DFT results

formula	symmetry	system	functional	remark	result
Ti<sub>5</sub>MoFe<sub>6</sub>	Immm, No. 71	-	PBEsol	-	density of states within about 0.4 eV of the Fermi level 0.857 states/eV per atom; spin polarisation near the Fermi level 31.27 %; largest spin moment on one atom 0.540 μB
antiferroelectric NaCN	Pmmn	-	r2SCAN	-	elastic constant (C11) 44.9 GPa; elastic constant (C12) 8.0 GPa; elastic constant (C13) 22.9 GPa; elastic constant (C22) 43.0 GPa; elastic constant (C23) 9.9 GPa; elastic constant (C33) 75.3 GPa
amorphous Al<sub>0.61</sub>B<sub>0.39</sub>O<sub>x</sub>	-	-	r2SCAN with HSE06's shift	a learned potential made the glass	theoretical Tauc gap 6.298 eV; refractive index at 633 nm 1.606
FrAgCu<sub>2</sub>Cl<sub>4</sub>	I222, No. 23	-	r2SCAN+rVV10	-	mean Bader basin volume (Fr) 40.5 Å³; mean Bader basin volume (Ag) 22.8 Å³; mean Bader basin volume (Cu) 18.3 Å³; mean Bader basin volume (Cl) 30.0 Å³
beta-gallium sesquioxide	C2/m, No. 12	Al<sub>Ga</sub>–V<sub>O</sub> center	HSE06	shallow levels aren't counted	lowest stable charge 0 e
Mg<sub>3</sub>CrRh<sub>4</sub>	P4/mmm, No. 123	-	r2SCAN	-	plasma frequency 4.63 eV; rms Fermi velocity 5.06 ×10⁵ m/s; resistivity times mean free path 12.2 ×10⁻¹⁶ Ω m²; lowest plasma frequency 4.12 eV; highest plasma frequency 4.86 eV; resistivity times mean free path along best axis 11.0 ×10⁻¹⁶ Ω m²
Ba2Ta2O7	Cmcm	atoms: as cut	G₀W₀@r2SCAN	-	theoretical band gap by G0W0 4.93 eV
LiBaBi	P6<sub>3</sub>/mmc, No. 194	-	r2SCAN+rVV10	-	mean on site force constant (Li) 34 N/m; mean on site force constant (Ba) 51 N/m; mean on site force constant (Bi) 59 N/m
ErMn<sub>2</sub>Si<sub>2</sub>(103) surface	I4/mmm, No. 139	outermost layer Mn, subsurface Si	r2SCAN	-	work function 3.86 eV
trigonal Bi<sub>2</sub>Ge<sub>2</sub>Te<sub>5</sub>	-	-	r2SCAN+rVV10	-	elastic constant (C11) 76.2 GPa; elastic constant (C12) 20.6 GPa; elastic constant (C13) 19.6 GPa; elastic constant (C33) 33.0 GPa; elastic constant (C44) 25.1 GPa; elastic constant (C14) -12.4 GPa
SrCa<sub>2</sub>F<sub>6</sub>	P-31m, No. 162	+1.6% biaxial strain in the (0001) plane, other dimensions held	HSE06	-	lowest optical phonon at the zone centre (negative if imaginary) 94.15 cm⁻¹
Cs3Bi2Ta3O12	P21/m	-	r2SCAN+rVV10	-	density 6.41 g/cm³; energy above competing phases 63 meV/atom; cohesive energy 5.78 eV/atom